Q: What does r2SCAN+rVV10 give for rubidium zirconium chloride (RbZrCl5) in C2/m, monoclinic?
A: The total spin moment per formula unit is 0.00 μB.